## HfO2 (space group Pca21)
SevenNet-0 (machine-learned potential) results
conventional cell volume (12 atoms): 134.8 Å³

## ordered In₀.₇₅Ga₀.₂₅P₀.₂₅As₀.₇₅ (space group P3m1, no. 156)
DFT (LDA) results
conventional cell volume (8 atoms): 202.4 Å³
volume per atom: 25.31 Å³